Q: What does r²SCAN give for SnAl₂Sc₈ [C2/m, No. 12]?
A: The bulk modulus B is 68 GPa.

Task: estimate the SevenNet-0 (machine-learned potential) result for AlCdNiZr [P6̄m2, No. 187].
Answer: cell volume per atom 17.7 Å³/atom

Task: estimate the r2SCAN+rVV10 result for the R3̄c TeO₃ (101̄1)/P2/c ZnWO₄ (010) interface.
Answer: work of separation per unit area 1.03 J/m², shortest nearest-neighbour distance across the interface 1.93 Å and dipole-induced potential shift at the interface 1.87 eV

Q: What does r2SCAN+rVV10 give for Ba₄Te₃S [Pmmm, No. 47]?
A: The √⟨u_a²⟩ of S at 298 K is 0.115 Å, the root mean square displacement (RMSD) of S along the crystallographic b axis at 298 K is 0.147 Å and the S c-axis RMS displacement at 298 K is 0.118 Å.

Q: What does r2SCAN+rVV10 give for CdYb₂Sb₂ [Cmc2₁, No. 36]?
A: The reflectivity at 450 nm is 48 %, the reflectivity at 550 nm is 38 %, the reflectivity at 633 nm is 34 % and the reflectivity at 650 nm is 34 %.

Task: estimate the r2SCAN+rVV10 with HSE06 band edges result for F4̄3m GaP (110) on top of Pnma SnS (100).
Answer: electron barrier from SnS into GaP 1.10 eV

Task: estimate the r²SCAN result for RuNiYSi₂ [I4̄m2, No. 119].
Answer: ρλ along the worst axis 17.0 ×10⁻¹⁶ Ω m²

Q: What does r²SCAN give for raspite (lead tungstate) [P2₁/c, No. 14] (at T = 600 K)?
A: The cubic force at classical thermal amplitudes (% of harmonic) is 20, the % of heat-carrying phonon scattering from 4ph processes is 21 and the percentage of κ_lat carried by phonon coherences is 48.

Q: What does r2SCAN+SOC give for electrons in thallium hexafluoroantimonate (TlSbF₆) [R3̄m, No. 166]?
A: The Seebeck coefficient α for a doping density of 1e+18/cm³ at 600 K is -674 μV K⁻¹, the Seebeck coefficient α for a doping density of 1e+19/cm³ at 600 K is -476 μV K⁻¹, the Seebeck coefficient α for a doping density of 1e+20/cm³ at 600 K is -281 μV K⁻¹ and the Seebeck coefficient α for a doping density of 1e+21/cm³ at 600 K is -112 μV K⁻¹.

Task: estimate the r2SCAN+rVV10 with HSE06 band edges result for Ia-3 Pr2O3(110) on R-3c LaAlO3(10-14) (remark: 4f levels left out).
Answer: hole barrier from Pr₂O₃ into LaAlO₃ 0.09 eV and electron barrier from LaAlO₃ into Pr₂O₃ -0.11 eV

Q: What does r²SCAN give for Bi₂InAu₉ [P1̄, No. 2]?
A: The occupation n_5d per Au atom is 9.7, the barycentre of the filled part of the Au 5d band referenced to the Fermi energy is -4.39 eV, the occupation n_5s per In atom is 1.4, the barycentre of the filled part of the In 5s band referenced to the Fermi energy is -5.74 eV, the occupation n_5p per In atom is 2.2 and the barycentre of the filled part of the In 5p band referenced to the Fermi energy is -4.03 eV.

Task: estimate the r²SCAN result for cubic La2O3 [Ia-3].
Answer: effective longitudinal optical phonon frequency 64 meV